DFT results

Compound, Space group, Functional, Result
rhombohedral Hf3N, R-3m, DFT-r2SCAN, "unit cell volume (hexagonal axes, 12 atoms) 206.5 Å³; volume per atom 17.21 Å³"
CuHg2InSe4, I-42m, r2SCAN+rVV10, unit cell volume 424.2 Å³; number of formula units Z 2
CuAu-I AlGaAs2, -, SCAN, volume of the unit cell 91.31 Å³; number of formula units Z 1
NiAuCu3In, P3m1, DFT-PBEsol, cell volume V 81.70 Å³; number of atoms in the cell 6; volume per atom 13.62 Å³
cubic Zr2MoRu, Fm-3m, DFT-HSE06, conventional cell volume (Z = 4) 281.1 Å³
Ti4W2Ge3C3, C2/c, DFT-r2SCAN, unit cell volume (48 atoms) 633.6 Å³; volume per atom 13.20 Å³
cubic perovskite barium titanate, -, PET-MAD-S 1.6+D3(BJ) (machine-learned potential), volume of the conventional unit cell (5 atoms) 63.09 Å³
tetragonal WRh, P4/nmm, MS1, volume of the conventional unit cell 117.4 Å³; number of formula units Z 4
In2Ga3P4Sb, R3m, DFT-PBEsol, "volume of the conventional unit cell (hexagonal axes, 30 atoms) 715.8 Å³"
orthorhombic HfIr, Pmma, DFT-PBEsol, conventional cell volume 68.29 Å³; number of atoms in the cell 4
monoclinic zinc metagermanate, P21/m, rev-vdW-DF2, volume of the conventional unit cell 123.4 Å³; number of atoms in the cell 10
orthorhombic HfTa2ZrSi4, Pmm2, DFT-r2SCAN, volume of the unit cell (8 atoms) 135.0 Å³
C11H7NO6, P-1, r2SCAN+rVV10, unit-cell volume (50 atoms) 489.0 Å³
rhombohedral Ge3Si4C7, R3m, DFT-r2SCAN, "cell volume (hexagonal axes, Z = 3) 461.9 Å³; volume per atom 11.00 Å³"
rhombohedral InAl3PSb3, R3m, DFT-HSE06, unit cell volume (hexagonal axes) 680.6 Å³; number of formula units Z 3
monoclinic PdCrO4, C2/c, r2SCAN+U, volume of the conventional unit cell 352.3 Å³; number of atoms in the cell 24
tetragonal potassium disilicate, I4/mcm, DFT-r2SCAN, unit cell volume (72 atoms) 1396 Å³; volume per atom 19.39 Å³
CsIF6, R-3, DFT-r2SCAN, "volume of the unit cell (hexagonal axes, 24 atoms) 454.3 Å³"
monoclinic HgAl2Se2, C2/m, PBE0+SOC, cell volume 296.9 Å³; number of formula units Z 2
orthorhombic Cu3VSe2S2, Cmm2, PET-MAD-S 1.6 (machine-learned potential), volume of the conventional unit cell 332.9 Å³; number of atoms in the cell 16
Ba2PdGa, R3m, rev-vdW-DF2, "unit-cell volume (hexagonal axes, 12 atoms) 445.4 Å³; volume per atom 37.12 Å³"
trigonal Sc2GaAlN4, P3m1, SevenNet-l3i5 (machine-learned potential), conventional cell volume 103.0 Å³; number of formula units Z 1; volume per atom 12.88 Å³
zircon-type yttrium chromate(V), -, vdW-DF2, cell volume (24 atoms) 335.8 Å³; volume per atom 13.99 Å³
SrAg4Sb4, I4/m, PET-OMAD-S (machine-learned potential), unit cell volume 449.2 Å³; number of atoms in the cell 18
rhombohedral Ta2Nb5, R-3m, vdW-DF3-opt2, cell volume V (hexagonal axes) 373.1 Å³; number of formula units Z 3
rhombohedral Sc2GeS4, R-3m, r2SCAN+D3(BJ), "unit cell volume (hexagonal axes, 21 atoms) 475.1 Å³; volume per atom 22.62 Å³"
Os3Ga, Fm-3m, DFT-PBEsol, unit cell volume 225.7 Å³; number of atoms in the cell 16
orthorhombic In3GaPSb2As, Pmm2, DFT-PBEsol, unit cell volume 232.8 Å³; number of formula units Z 1
Rh5CuAl4, P4/mmm, DFT-PBEsol, cell volume (Z = 1) 130.1 Å³
CdI2-type silicon disulfide, -, r2SCAN+D3(BJ), volume of the conventional unit cell (Z = 1) 54.15 Å³
CsNO2, Imm2, DFT-PBEsol, cell volume V 199.4 Å³; number of atoms in the cell 8
tetragonal lead diselenide, I4/mcm, optPBE-vdW, conventional cell volume 338.5 Å³; number of formula units Z 4